PBEsol run on TaVCN (Imm2) finished: conventional cell volume (Z = 2) = 78.67 Å³
r2SCAN run on MgAl2As2 (R-3m) finished: conventional cell volume (hexagonal axes) = 321.1 Å³, number of atoms in the cell = 15
r2SCAN run on LaY3S4 (I4/mmm) finished: conventional cell volume = 356.3 Å³, number of atoms in the cell = 16
MACE-MPA-0 (machine-learned potential) run on In5BP3Sb3 (P3m1) finished: conventional cell volume = 344.1 Å³, number of atoms in the cell = 12
PET-MAD-S 1.6 (machine-learned potential) run on cubic perovskite SZO finished: conventional cell volume = 71.13 Å³, number of formula units Z = 1
PBE+U run on YMnNbO6 (P312) finished: conventional cell volume = 112.5 Å³, number of formula units Z = 1, volume per atom = 12.50 Å³
PBEsol run on ordered Ta0.75Nb0.25C (Fmm2) finished: conventional cell volume = 362.2 Å³, number of atoms in the cell = 32, volume per atom = 11.32 Å³
PBE run on NbP (niobium phosphide) (I4_1md) finished: conventional cell volume (8 atoms) = 127.8 Å³
r2SCANh run on ZrCd8Sn3Ge4P16 (I-4) finished: conventional cell volume (Z = 2) = 1528 Å³
r2SCAN+rVV10 run on Bi3Sb2Te2 (C2/m) finished: conventional cell volume = 486.9 Å³, number of atoms in the cell = 14, volume per atom = 34.78 Å³
rev-vdW-DF2 run on HfW2S8 (P-3m1) finished: conventional cell volume = 275.5 Å³, number of formula units Z = 1
r2SCAN+rVV10 run on Li17MgFe18Se20S16 (I-4) finished: conventional cell volume = 3054 Å³, number of atoms in the cell = 144, volume per atom = 21.21 Å³
r2SCAN run on Ti2Ni3Ge (P6_3/mmc) finished: conventional cell volume (12 atoms) = 153.6 Å³
HSE06 run on BaCaAgIO6 (Cm) finished: conventional cell volume (20 atoms) = 283.2 Å³, volume per atom = 14.16 Å³
PBEsol run on TaNbP2 (C2) finished: conventional cell volume = 372.1 Å³, number of formula units Z = 6
r2SCAN run on ordered Cd2Sn0.5Si0.5O4 (P2/m) finished: conventional cell volume (14 atoms) = 166.7 Å³
LDA run on ordered AsSbSe1.5Te1.5 (Cm) finished: conventional cell volume (20 atoms) = 534.1 Å³
GFN1-xTB (tight binding) run on SiGe3 (P-4m2) finished: conventional cell volume = 94.88 Å³, number of formula units Z = 1
r2SCAN+D4 run on 2H-TaS2 (P63/mmc) finished: conventional cell volume (Z = 2) = 119.8 Å³
r2SCAN run on ordered Hf0.5Zr0.5Fe2 (F-43m) finished: conventional cell volume = 352.6 Å³, number of atoms in the cell = 24, volume per atom = 14.69 Å³
LDA run on LaScSe2O2 (Aea2) finished: conventional cell volume (Z = 4) = 417.3 Å³, volume per atom = 17.39 Å³
r2SCAN+rVV10 run on Rb2Te5 (C2/m) finished: conventional cell volume (14 atoms) = 544.0 Å³
PBEsol run on wurtzite BP (P63mc) finished: conventional cell volume = 46.20 Å³, number of atoms in the cell = 4
BEEF-vdW run on Y2ScZn3 (P4/mmm) finished: conventional cell volume = 130.1 Å³, number of atoms in the cell = 6, volume per atom = 21.68 Å³